First-principles data

BeCd<sub>2</sub>O<sub>3</sub> (Imm2), (001) plane strained biaxially by -0.8%
functional: DFT-HSE06
lowest optical phonon at the zone centre (negative if imaginary): 69.87 cm⁻¹

FFeO (I4<sub>1</sub>/a)
functional: r2SCAN+U
electron mass (in the ab plane): 21 m_e
electron mass (along c): 2.5 m_e